Calculated properties

Calculations on Ba2SrUO6 [R-3] with MACE-MPA-0 (machine-learned potential) yield a ΔHf of -3.24 eV per atom. Experiment gives Ba2SrUO6 (perovskite type) a formation enthalpy of -3257.3 kJ/mol, or -3.376 eV/atom (298.15 K, solution calorimetry).
With r2SCAN with spin–orbit coupling, we obtain for n-type carriers in Lu2ZrO5 [Cmcm] a maximum PF/τ at 300 K with a Seebeck coefficient of at least 100 μV/K in magnitude of 2.9 ×10¹⁰ W/(m K² s) and a maximum PF/τ at 600 K with a Seebeck coefficient of at least 100 μV/K in magnitude of 8.6 ×10¹⁰ W/(m K² s).
With DFT-r2SCAN, we obtain for Li4TeO5 [P-1] an electron effective mass me* at 24° to [11−1] of 0.61 mₑ, an electron effective mass me* at 5° to [111] of 0.73 mₑ and an electron effective mass me* at 16° to [1−10] of 0.86 mₑ.
With r2SCAN-L, we obtain for LuTiN2 [R-3m] (on the lattice of YTiN2) a calculated E_gap of 0.00 eV.
Calculations on Pd2CuAl [P4/mmm] with DFT-r2SCAN yield a Drude plasma frequency of 6.11 eV, a root mean square (RMS) electron velocity on the Fermi surface of 8.32 ×10⁵ m/s, a ρλ of 11.6 ×10⁻¹⁶ Ω m², a ħω_p,min of 4.92 eV, a maximum plasma frequency of 6.63 eV and a ρ0λ along the best axis of 9.51 ×10⁻¹⁶ Ω m².
With Stillinger-Weber (force field), we obtain for Zn3Hg5Se4Te4 [Cm] a cell volume per atom of 28.7 A^3/atom.
Calculations on Na2Fe2NpO6 [Cm] with r2SCAN+U yield a shortest Fe–O distance of 2.06 Å, a shortest Np–O distance of 2.07 Å and a shortest Na–O distance of 2.35 Å.
With DFT-r2SCAN, we obtain for BaPd(PO4)2 [R-3] an energy above the hull (EAH) of 2 meV atom⁻¹, a cohesion energy of 5.14 eV per atom and a mass per unit volume of 4.75 g/cm3.
With DFT-r2SCAN, we obtain for Sr3Ir4Ga4 [I-43m] a bare Drude plasma energy of 2.44 eV, a lowest plasmon energy of 12.93 eV, a −ε1/ε2 at 633 nm of 0.17, a solar absorptivity of the opaque material of 45 %, a daylight transmission at 10 nm thickness of 37 % and an average imaginary part of the interband relative permittivity (800–2500 nm) of 35.
With DFT-r2SCAN, we obtain for Ti6CoNi [I4/mmm] a modulus of rigidity of 60.4 GPa, an elastic modulus of 156 GPa, a Poisson coefficient of 0.29, a mass per unit volume of 5.53 g/cm3, an inverse volume compressibility of 124 GPa and a universal anisotropic index of 0.76.
Calculations on KP4N7 [Pnma] with DFT-r2SCAN yield a single-crystal elastic constant C11 of 252 GPa, a single-crystal elastic constant C12 of 80.6 GPa, a single-crystal elastic constant C13 of 53.5 GPa, a single-crystal elastic constant C22 of 239 GPa, a single-crystal elastic constant C23 of 46.8 GPa and a single-crystal elastic constant C33 of 295 GPa.
With r2SCAN with spin–orbit coupling, we obtain for n-type carriers in Ag2SnTeS2 [Imm2] (remark: The undoped crystal's own electrons and holes change the coefficient by 10 μV/K or more up to 10¹⁸ per cm³ at 600 K and up to 10¹⁹ at 900 K, and the second set's often at heavier doping and lower temperature too. Those values hang on the gap, and on giving electrons and holes the same relaxation time. r2SCAN usually makes a gap too narrow. HSE06 gives these bands a gap of 0.94 eV) a maximum PF/τ at 300 K with a Seebeck coefficient of at least 100 μV/K in magnitude of 1.2 ×10¹⁰ W/(m K² s) and a maximum PF/τ at 600 K with a Seebeck coefficient of at least 100 μV/K in magnitude of 3.9 ×10¹⁰ W/(m K² s).
With r2SCAN+rVV10 with HSE06 band edges, we obtain for the WSeS/PtTeS vdW heterojunction (remark: this method failed a lab check: barrier for holes) a valence band offset of PtTeS with respect to WSeS of -0.518 eV.
With r2SCAN and r2SCAN+rVV10, we obtain for Ba2GeTe2Se2 [P21/m] a high-frequency dielectric constant of 6.33, a lattice contribution to the static dielectric constant of 6.08, an index of refraction of 2.52, a birefringence of 0.125, a sub-gap reflectivity R of 0.186 and an electronic dipole polarizability of 36.1 Å³ per formula unit.
With r2SCAN with spin–orbit coupling, we obtain for BeSeO3 [Pbca] a VB spin splitting of 0.00 meV, a coefficient α of the SOC-induced valence-band spin splitting of 0.00 eV Å, a conduction-band spin splitting of 0.00 meV and a conduction-band spin-splitting constant α of 0.00 eV Å.
With HSE06 with spin–orbit coupling, we obtain for TlBSe3 [Cc] an intrinsic conductivity normalised by the scattering time τ along the axis of highest σ at 900 K of 0.00052 ×10¹⁸ per Ω m s, a second-largest eigenvalue of the σ/τ tensor at zero doping and 900 K of 0.00041 ×10¹⁸ per Ω m s and an undoped σ/τ along the least conducting axis at 900 K of 0.00031 ×10¹⁸ per Ω m s.